GGA-PBEsol gives ordered Sc₀.₅Al₀.₅N (space group P-4m2) (P = 2 GPa) a lowest optical-branch frequency at the BZ center (negative for an imaginary mode) of 268.1 cm^-1, a lattice thermal conductivity (κxx + κyy + κzz)/3 at 300 K of 85.27 W/mK, a phonon thermal conductivity κph in the plane normal to c at 300 K of 100.0 W/mK, a c-axis phonon thermal conductivity κph at T = 300 K of 55.77 W/mK and an isotopically pure lattice thermal conductivity κ_pure at 300 K, averaged over x, y and z of 85.34 W/mK. r²SCAN gives half-Heusler VRuSb a bulk/shear modulus ratio of 3.26, a longitudinal wave speed cL of 5.44 km/s, a transverse acoustic velocity of 2.54 km/s, a mean sound velocity vm of 2.86 km/s, a θ_Debye of 324 K and a κL,min of 0.85 W/mK. r2SCAN+rVV10 gives BiIrF₈ (space group P2₁/m) a bulk/shear modulus ratio of 2.66, a longitudinal wave speed cL of 2.85 km/s, a transverse acoustic velocity of 1.42 km/s, a mean sound velocity vm of 1.60 km/s, a θ_Debye of 196 K and a κL,min of 0.54 W/mK. r²SCAN predicts that MgHg₃RhNi (space group C2/m) has an average volume per atom of 20 Å^3/atom. r2SCAN+rVV10 predicts that Sr₂PaScSb₄ (space group P2/m) has a formation energy of -1.1 eV atom⁻¹. r2SCAN+rVV10 predicts that C₆H₁₃ClN₂ (space group Cmc2₁) has a splitting of the top two valence bands of 0.00 eV. r2SCAN+rVV10 predicts that C₁₄H₁₂CoN₄O₂ (space group C2/c) has a bulk modulus B0 of 15 GPa. r2SCAN+rVV10 predicts that a-In-Mg-Zn-Ga-O (cation ratio In:Mg:Zn:Ga = 34:30:25:11) (remark: a learned potential made the glass) has an electronic dielectric constant εel of 3.90 and an ε(0) of 14.6. r²SCAN predicts that YAu₂Zn₂ (space group I4/mmm) has a real permittivity ε′ at 633 nm of -12 and an imaginary part of the dielectric function at 633 nm of 8.1. MACE-MPA-0 (machine-learned potential) gives Co₄Ag₃Al (space group Cm) a formation energy of 0.1 eV atom⁻¹. r2SCAN + SOC predicts that n-type conduction in BaLaAuSe₂S (space group Cmcm) has a maximum PF/τ at 300 K of 8.1 ×10¹⁰ W/(m K² s), a maximum PF/τ at 600 K of 20 ×10¹⁰ W/(m K² s) and a maximum PF/τ at 900 K of 33 ×10¹⁰ W/(m K² s). HSE predicts that interstitial Al (Alᵢ) in a-Al₂HfO₅ (site-averaged) (remark: this method missed its lab check; a learned potential made the glass; only 2 of 6 sites gave a value) has a vertical level position in the gap measured from EV, charge change +2 to +1 of 5.32 eV and a +2 → +1 charge transition level below the conduction band bottom, atoms fixed in the relaxed structure of charge state +2 of 0.49 eV.